{"compound": "Mn3Co2RuAs3", "space_group": "Amm2", "method": "DFT-r2SCAN", "B0 [GPa]": 133}
{"compound": "Y4Ag3Ga", "space_group": "R-3m", "method": "DFT-r2SCAN", "B0 [GPa]": 72}
{"compound": "Rb2ZnGeTe4", "space_group": "I-42m", "method": "DFT-r2SCAN", "B0 [GPa]": 19}
{"compound": "LiRuO2", "space_group": "Pnnm", "method": "DFT-r2SCAN", "B0 [GPa]": 212}
{"compound": "Sc2PbSnO6", "space_group": "R3", "method": "SG4", "B0 [GPa]": 146}
{"compound": "PdSeO3 (palladium selenite)", "space_group": "P21/m", "method": "r2SCAN+rVV10", "B0 [GPa]": 31}
{"compound": "PdAl2", "space_group": "Pnma", "method": "DFT-r2SCAN", "B0 [GPa]": 126}
{"compound": "Ca2Cu4Ga3Ge", "space_group": "P-4m2", "method": "DFT-r2SCAN", "B0 [GPa]": 80}
{"compound": "Cd2ZnSe3", "space_group": "Cmc21", "method": "DFT-r2SCAN", "B0 [GPa]": 56}
{"compound": "B5P2AsSb2", "space_group": "P1", "system": "P1 order with 56% unlike pairs", "method": "MACE-MPA-0 (machine-learned potential)", "B0 [GPa]": 139}
{"compound": "MnOF2", "space_group": "P21/c", "method": "r2SCAN+U", "B0 [GPa]": 36}
{"compound": "Ti4RuAlC2", "space_group": "P-6m2", "method": "PET-OMat-S (machine-learned potential)", "B0 [GPa]": 161}
{"compound": "CdZnTeSe", "space_group": "R3m", "method": "DFT-r2SCAN", "B0 [GPa]": 50}
{"compound": "Y2AgGe", "space_group": "Amm2", "method": "DFT-r2SCAN", "B0 [GPa]": 76}
{"compound": "Sn4PbSe5S", "space_group": "C2/m", "method": "PET-MAD-S 1.6 (machine-learned potential)", "B0 [GPa]": 42}
{"compound": "SeO2 (selenium dioxide)", "space_group": "P42/mbc", "method": "r2SCAN+rVV10", "B0 [GPa]": 31}
{"compound": "RaCa2Pt", "space_group": "Cmcm", "method": "r2SCAN+rVV10", "B0 [GPa]": 22}
{"compound": "IrPtNi3Al5", "space_group": "P4mm", "method": "DFT-PBEsol", "B0 [GPa]": 193}
{"compound": "MgIrZn4", "space_group": "P6/mmm", "method": "DFT-r2SCAN", "B0 [GPa]": 115}
{"compound": "TiRu3Be8", "space_group": "P3m1", "method": "DFT-r2SCAN", "B0 [GPa]": 198}
{"compound": "Ni14GaAl", "space_group": "P4/mmm", "method": "DFT-r2SCAN", "B0 [GPa]": 209}
{"compound": "Al17O21N3", "space_group": "P1", "method": "DFT-r2SCAN", "B0 [GPa]": 223}
{"compound": "B3AsO6", "space_group": "P212121", "method": "r2SCAN+rVV10", "B0 [GPa]": 17}
{"compound": "In2S5", "space_group": "Cc", "method": "r2SCAN+rVV10", "B0 [GPa]": 30}